compound  space group  case  method  remark  result  experimental value
WMoS4  P-3m1  N on S's site, site 2d at 1/3 2/3 0.94, in the growth that favours it most  r2SCAN+rVV10 with HSE06 band edges  -  ΔHf (EF = E_VBM + Eg/2) 1.26 eV  -
Al2PdRh  P4/mmm  -  r2SCAN meta-GGA  -  EFG tensor eigenvalue Vzz for Rh -1.86 ×10²¹ V/m²; Rh-site field-gradient asymmetry parameter 0.00; EFG tensor eigenvalue Vzz for Pd 2.06 ×10²¹ V/m²; Pd-site field-gradient asymmetry parameter 0.00; Pd quadrupolar coupling constant CQ (absolute value) 32.9 MHz; highest zero-field quadrupole resonance frequency of the Pd nuclei 9.86 MHz  -
HfO2(001) (Pbca)/AlF3(01-12)  -  -  r2SCAN+rVV10 with HSE06 band edges  -  valence band offset (HfO2 relative to AlF3) 3.02 eV; conduction band offset (HfO2 relative to AlF3) -1.71 eV  -
caustic potash  P2_1/c  -  r2SCAN shifted to the HSE06 gap  -  RI (long-wavelength limit) 1.53; high-frequency dielectric constant 2.35; index of refraction at 589 nm 1.55; optical anisotropy Δn in the long-wavelength limit 0.028; birefringence at a wavelength of 589 nm 0.027; Vd 56  KOH (P21/m): refractive index 1.486 (at 589 nm, least principal value)
potassium sulfhydrate  P2_1/m  +2.4% biaxial strain in the (001) plane  DFT (PBEsol)  -  lowest zone-centre optic mode frequency (negative when imaginary) 47.04 cm^-1; mean electronic dielectric constant ε∞ 2.917; long-wavelength index of refraction (isotropic average) 1.708  -
MnNbO4  P2/c  -  r2SCAN+U  -  magnetization M 0.0 μB per atom  -
AuO8RhS2  C2/m  -  r2SCAN meta-GGA  -  E_hull 67 meV per atom; cohesive energy (E_coh) 4.14 eV atom⁻¹; D_calc 4.89 g/cm^3; heat of formation with spin-orbit effects included -1.006 eV atom⁻¹  -
β-gallium sesquioxide  -  F-Ca pair (F_O–Ca_Ga)  HSE06 hybrid DFT  -  (0/+) CTL above the VBM 0.45 eV; donor ionization energy (0/+) 3.73 eV  -
Cu3VTe3S  R3m  at 300 K  r2SCAN meta-GGA  -  frequency at 50% cumulative lattice thermal conductivity 37 cm^-1; frequency at 90% cumulative lattice thermal conductivity 63 cm^-1  -
TeSe2  P1  -  r2SCAN+rVV10  -  bulk modulus 19 GPa  -
La6PSbSe4  C2/m  -  DFT (PBEsol)  -  heat of formation -1.8 eV atom⁻¹  -
La2Be2O5  C2/c  -  r2SCAN meta-GGA  -  atomic volume 11 Å^3/atom  -
scheelite-type sodium metaperiodate  -  -  r2SCAN meta-GGA  -  E_hull 111 meV per atom; cohesive energy (E_coh) 2.97 eV atom⁻¹; D_calc 4.24 g/cm^3; heat of formation with spin-orbit effects included -0.677 eV atom⁻¹  density 4174 kg/m³ (tetragonal, 298 K), formation enthalpy -429.3 kJ/mol (298.15 K)
AgCd2InS4 (0 1 0)  Cm  AgCd2InS4 termination above AgCd2InS4  r2SCAN+rVV10  -  outward shift δz of outer Ag atoms with respect to mid-slab -0.61 Å; outward shift δz of outer In atoms with respect to mid-slab -0.55 Å  -
Ga2Mg7Pd2  C2/m  -  r2SCAN meta-GGA  -  EFG tensor eigenvalue Vzz for Pd 0.92 ×10²¹ V/m²; Pd-site field-gradient asymmetry parameter 0.67; Pd quadrupolar coupling constant CQ (absolute value) 14.7 MHz; highest zero-field quadrupole resonance frequency of the Pd nuclei 4.12 MHz; EFG tensor eigenvalue Vzz for Ga -4.18 ×10²¹ V/m²; Ga-site field-gradient asymmetry parameter 0.63  -
LuNaPo2  R-3m  -  r2SCAN+rVV10  -  Lu quadrupolar coupling constant CQ (absolute value) 106 MHz; highest zero-field quadrupole resonance frequency of the Lu nuclei 22.8 MHz; EFG tensor eigenvalue Vzz for Po -0.24 ×10²¹ V/m²; Po-site field-gradient asymmetry parameter 0.00  -
amorphous La58Ba42 oxide  -  -  r2SCAN+rVV10  a learned potential made the glass  material density 5.74 g/cm^3  -
ZnS1−xTex (x = 0.875)/CdS1−xSex (x = 0.4375) interface on a (001) ZnTe substrate  -  -  HSE06 + spin-orbit coupling  -  conduction band offset (CdS0.5625Se0.4375 relative to ZnS0.125Te0.875) -1.132 eV; valence band offset (ZnS0.125Te0.875 relative to CdS0.5625Se0.4375) 0.950 eV; calculated bandgap of ZnS0.125Te0.875 1.834 eV; calculated bandgap of CdS0.5625Se0.4375 1.652 eV  -
CaCo2B6  Immm  -  r2SCAN meta-GGA  -  ε1 at 633 nm -0.51; imaginary part of the relative permittivity at 633 nm 15  -
C6Cs2FeN6Yb  Fm-3m  -  r2SCAN meta-GGA  -  N-site field-gradient asymmetry parameter 0.00; N quadrupolar coupling constant CQ (absolute value) 2.97 MHz; highest zero-field quadrupole resonance frequency of the N nuclei 2.23 MHz  -
Ba6Se5  C2/m  -  r2SCAN+rVV10  -  second-order elastic constant C46 8.7 GPa  -
C2Mg3Ni9P  P-3m1  -  r2SCAN meta-GGA  -  nickel 3d occupation number per atom 8.9; EF-referenced center of mass of the occupied Ni 3d partial DOS -2.17 eV; carbon 2p occupation number per atom 3.6; EF-referenced center of mass of the occupied C 2p partial DOS -5.91 eV; phosphorus 3p occupation number per atom 4.1; EF-referenced center of mass of the occupied P 3p partial DOS -5.42 eV  -
Li2LaLuTe4  P2/m  -  HISS  -  calculated energy gap 1.9 eV  -
Nb2V2W  Cmcm  -  r2SCAN meta-GGA  -  bulk modulus 181 GPa  -
type-II clathrate elemental silicon  -  -  r2SCAN shifted to the HSE06 gap  -  RI (long-wavelength limit) 3.03; high-frequency dielectric constant 9.19; index of refraction at 589 nm 3.39; direct absorption edge (α = 1 μm⁻¹) 2.58 eV; calculated energy difference ΔE (absorption onset minus band gap) 0.59 eV; direct absorption edge (α = 10 μm⁻¹) 3.01 eV  Si (cubic, Fd-3m): electronic permittivity 11.7; Si (diamond, Fd-3m): refractive index 3.45 (298 K)
Cr3FeMo2  R-3m  -1.5% uniaxial strain along [11-20]  r2SCAN meta-GGA  without LO-TO splitting  ω_max(Γ) 387 cm^-1  -
yttrium tetraboride  P4/mbm  -  r2SCAN meta-GGA  -  F_vib(50 K) 105 meV per atom; F_vib(100 K) 105 meV per atom; F_vib(200 K) 100 meV per atom; F_vib(298 K) 91 meV per atom; F_vib(600 K) 33 meV per atom; F_vib(1000 K) -92 meV per atom  -
As4Mg2SiSn  I-4  vanadium replacing Sn  r2SCAN+rVV10 with HSE06 band edges  -  ZPL energy for electron capture by the 0 charge state 1.05 eV; relaxation energy for electron capture in charge state 0 0.17 eV; mean energy of the phonons coupled to electron capture by a center of charge 0 31 meV; Huang–Rhys factor (lower bound) for electron capture in the 0 charge state 5.5; classical barrier height Eb for radiationless electron capture at defect charge 0 1.13 eV; Eem (radiative e⁻ capture, initial charge 0) 0.88 eV  -
NbN  I41md  (103) surface, ending in Nb over NbN, from the bulk band edges  HSE06 hybrid DFT  -  surface ionization energy 4.6 eV  -
CrNb2Si2  P4/mbm  -  r2SCAN meta-GGA  -  imaginary dielectric function ε2 (interband only) at 0.5 eV 32; imaginary dielectric function ε2 (interband only) at 0.75 eV 24; imaginary dielectric function ε2 (interband only) at 1 eV 29; imaginary dielectric function ε2 (interband only) at 1.25 eV 31; imaginary dielectric function ε2 (interband only) at 1.5 eV 31; imaginary dielectric function ε2 (interband only) at 2 eV 23  -
GaMn3V4  Pmmm  -  r2SCAN meta-GGA  -  d ln μ/d ln V of the magnetic moment μ 1.64; bulk modulus (K) 96.9 GPa  -
AuVCl6  P21/c  -  r2SCAN+U+rVV10  -  heat of formation -0.9 eV atom⁻¹  -